Crystal  Symmetry  Functional  Result
PdCd2  No. 12  DFT-PBEsol  conventional cell volume 211.3 Å³; number of atoms in the cell 12; volume per atom 17.61 Å³
CdMg4O5  No. 139  DFT-PBEsol  cell volume V 206.4 Å³; number of formula units Z 2